First-principles data

* La₅AuSe₄ (Immm, No. 71), (105) surface, top layer La₅AuSe₄, then La₅AuSe₄: r2SCAN+rVV10 surface energy γ 0.77 J/m²
* MgCd₇O₈ (P-6m2, No. 187), (10-10) surface: DFT (r2SCAN) surface energy γ 0.85 J/m²
* In₃AlAs₄ (P-43m, No. 215), (100) surface, top layer a half-occupied layer of In, then 2 As: r2SCAN+rVV10 surface energy γ 0.92 J/m²
* VIr₂Al₈ (Immm, No. 71), (001) surface, film thickness 16.6 Å: TM (remark: doubtful: it includes the strain energy of another functional's geometry) surface energy γ 2.41 J/m²